Compound & Symmetry & System & Method & Remark & Result \\
\hline
tetragonal Co1 Ge2 Ni2 W1 & P4mm & on the lattice of WPdNi2Ge2 & HISS & - & density of states within about 0.2 eV of the Fermi level 0.230 states/eV per atom; spin polarisation near the Fermi level -53.43 %; largest spin moment on one atom 2.354 μB \\
Be2Sn2AsP3 & C2 & holes & r²SCAN+SOC & The undoped crystal's own electrons and holes change the coefficient by 10 μV/K or more up to 10¹⁸ per cm³ at 900 K, and the second set's often at heavier doping and lower temperature too. Those values hang on the gap, and on giving electrons and holes the same relaxation time. r2SCAN usually makes a gap too narrow. HSE06 gives these bands a gap of 1.44 eV & highest power factor over relaxation time (with a coefficient of at least 100 microvolt per K, 300 K) 6.8 ×10¹⁰ W/(m K² s); highest power factor over relaxation time (with a coefficient of at least 100 microvolt per K, 600 K) 31 ×10¹⁰ W/(m K² s) \\
CaGa2Al2 & I4/mmm & - & r²SCAN & - & rms displacement along one axis at 0 K (Ca) 0.056 Å; rms displacement along one axis at 0 K (Ga) 0.045 Å; rms displacement along one axis at 0 K (Al) 0.055 Å \\
tetragonal Cd2 Ge1 P4 Sn1 & I-4 & - & an optimally tuned hybrid (PBE-based, with a spin-orbit correction) & - & calculated excess of the least direct gap over the band gap, by the optimally tuned hybrid 0.00 eV \\